Compound  Space group  Method  Remark  Result
GaSbO4  P2_1/c  HSE06  -  volume of the conventional unit cell (12 atoms) 129.4 Å³
Sc2Mn2Ni15  R-3m  r²SCAN  -  unit cell volume (hexagonal axes, Z = 3) 689.7 Å³
MgB8H6  C2/m  r²SCAN  -  unit cell volume (90 atoms) 1269 Å³
Ba2PdH4  I4/mmm  vdW-DF-cx  -  volume of the conventional unit cell 240.2 Å³; number of formula units Z 2
ZrVGe2  P4/nmm  r²SCAN  -  volume of the conventional unit cell (8 atoms) 136.0 Å³; volume per atom 17.00 Å³
SnP  I4mm  WC  -  unit cell volume 87.58 Å³; number of formula units Z 2; volume per atom 21.89 Å³
NiCrO3  R3c  r²SCAN+U  -  cell volume V (hexagonal axes, 30 atoms) 283.2 Å³
Ni2AlAs  Pmn2_1  GGA-PBE  -  unit-cell volume (8 atoms) 108.4 Å³
Mg3ZnO4  P3m1  GGA-PBEsol  -  cell volume 95.16 Å³; number of formula units Z 1
GdSH  P6_3/mmc  r²SCAN  -  cell volume (6 atoms) 94.03 Å³
Li4Ta3Mo4Re3N16  Amm2  r²SCAN  -  unit cell volume (60 atoms) 594.0 Å³
Sn5Te6  C2/m  HSE06  -  cell volume V 717.4 Å³; number of atoms in the cell 22
Ca3SnTe4  R-3m  r²SCAN+rVV10  -  volume of the conventional unit cell (hexagonal axes, 24 atoms) 771.4 Å³
MoRu3  P6_3/mmc  r²SCAN+D3(BJ)  -  unit cell volume (8 atoms) 110.5 Å³; volume per atom 13.81 Å³
6H-PbI2  P3m1  r²SCAN+rVV10  -  volume of the unit cell 381.4 Å³; number of formula units Z 3
Ga2Se3S2  Cm  HSE06  -  unit-cell volume 345.5 Å³; number of formula units Z 2
spinel Ge3N4  -  GGA-PBEsol  -  cell volume V 557.9 Å³; number of formula units Z 8
Zr5CrN6  C2/m  GGA-PBEsol  not the ground state  cell volume V (24 atoms) 271.7 Å³
Sc2AlO  P6_3/mmc  GGA-PBEsol  -  cell volume 122.7 Å³; number of formula units Z 2
TaCuAl  I4mm  GGA-PBEsol  -  unit-cell volume 86.71 Å³; number of atoms in the cell 6; volume per atom 14.45 Å³
BaCuO2  Cmmm  MACE-MPA-0 (machine-learned potential)  -  volume of the conventional unit cell (Z = 2) 125.1 Å³
SnSi6C2Ge5  R3m  r²SCAN+rVV10  -  cell volume (hexagonal axes) 788.5 Å³; number of atoms in the cell 42; volume per atom 18.77 Å³
CdZn3Te4  P-43m  r²SCAN  -  unit cell volume (8 atoms) 241.2 Å³
HfTiSi  P4/nmm  r²SCAN  -  unit-cell volume (6 atoms) 102.6 Å³